First-principles data

compound	space group	theory	result
monoclinic KSiH3	P21/m	r²SCAN	enthalpy of formation -0.18 eV per atom
monoclinic C12H6Br2Cu2FeN8	C2/c	r2SCAN+rVV10	average net Bader charge per Cu atom 0.69 e; average net Bader charge per Fe atom 1.42 e; average net Bader charge per C atom 0.61 e; average net Bader charge per N atom -1.35 e; average net Bader charge per H atom 0.12 e; average net Bader charge per Br atom 0.02 e